Simulation summary

According to DFT (r2SCAN), MgHf5Ru6 (space group Immm, orthorhombic) has a Fermi-level density of states g(EF) in the presence of SOC of 0.35 per eV per atom and an E_coh (SOC) of 6.46 eV atom⁻¹.

According to DFT (r2SCAN), TiCu5 (space group F-43m, cubic) (remark: metallic, and in good metals electrons carry most of the heat) has a κe (Wiedemann–Franz, 300 K) of 11 W/mK, a Pugh's ratio B/G of 2.33, a longitudinal wave velocity of 5.54 km s⁻¹, a transverse sound velocity of 2.90 km s⁻¹, a mean acoustic wave velocity of 3.24 km s⁻¹, a characteristic Debye temperature Θ of 416 K and a minimal lattice thermal conductivity (k_min) of 1.2 W/mK.

At the DFT (r2SCAN) level, PdGe13Si17P (space group P1, triclinic) shows a cell volume per atom of 21 Å3/atom.

According to DFT (r2SCAN), SrMg4Au2 (space group P42/mnm, tetragonal) has a cell volume per atom of 23 Å3/atom.

At the r²SCAN+rVV10 level, La3NBr6 (space group Pbca, orthorhombic) shows an effective mass of electrons of 14.00 m₀.

According to WC, Ag2ZnAsS4 (space group I-42m) (remark: doubtful: it includes the strain energy of another functional's geometry) has a formation energy of -0.1 eV atom⁻¹.

According to r²SCAN+U shifted to the HSE06 gap, Ra2AcUO6 (space group Fm-3m, cubic) has a photon energy hν at the 10 per micron onset of direct absorption of 5.47 eV, a direct absorption coefficient at 589 nm of 0.00 per μm and a maximum theoretical PV efficiency for a 0.5-micrometer-thick absorber (direct absorption only) of 0.1 %.

At the DFT (r2SCAN) level, Y3Cu4Si4 (space group Immm) (wavelength: 1550, thickness: 10) shows a minimum plasma energy over polarizations of 2.43 eV, a ratio of the two largest principal plasma energies (smaller/larger) of 0.76, a reflectance at 1550 nm of 55 %, a negative of the ratio of the real to the imaginary part of the permittivity at 1550 nm of 0.00, a CIELAB L* of 74 and an a* value of 2.

According to DFT (r2SCAN), Ca2Ni3Sn (space group R-3m) has an EFG tensor eigenvalue Vzz for Ca of 0.48 ×10²¹ V/m², a (Vxx − Vyy)/Vzz at the Ca site of 0.00, a Ca quadrupolar coupling magnitude of 0.477 MHz, a Ca NQR frequency ν_NQR (highest line) of 0.102 MHz, an EFG tensor eigenvalue Vzz for Ni of 1.45 ×10²¹ V/m² and a (Vxx − Vyy)/Vzz at the Ni site of 0.98.

At the hybrid DFT (HSE06) level, the carbon-vacancy pair (C(As)–V(Ga)) in zinc-blende gallium arsenide (space group F-43m, cubic) (remark: C_As–v_Ga can rearrange into a lower defect; shallow levels aren't counted) shows a min. stable charge state of -3 e.

According to DFT (r2SCAN), Au2Ga2Se3S (space group C2, monoclinic) has a minimum Au–S interatomic distance of 2.37 angstrom, a minimum Ga–Se interatomic distance of 2.37 angstrom and a minimum Au–Se interatomic distance of 2.43 angstrom.

At the r²SCAN+rVV10 level, YAuSb (space group P3m1, trigonal) shows a Fermi-level density of states g(EF) in the presence of SOC of 0.45 per eV per atom.

At the DFT (r2SCAN) level, the (201) surface of BaAu3Ge (space group P4/nmm) (ending in Ge over Au) shows an outward shift δz of outer Ge atoms with respect to mid-slab of -0.04 angstrom.

At the r²SCAN+U level, vanadium dioxyfluoride (space group Cmcm, orthorhombic) shows a theoretical E_gap of 2.2 eV.

At the r²SCAN with HSE06 band edges level, nitrogen at the oxygen position (N(O)) in Ba4Sn3O10 (space group I4/mmm, tetragonal) (site 4c at 0 0.5 0) shows an E(+/0) - E_VBM of 1.32 eV, an E_CBM - E(+/0) of 1.80 eV, an E(0/−) - E_VBM of 2.31 eV and an E_CBM - E(0/−) of 0.82 eV.

According to r²SCAN+U, HgCoPuO6 (space group P-31c, trigonal) has a hole effective mass in the ab plane of 2.4 m₀ and a hole effective mass along the c axis of 1.4 m₀.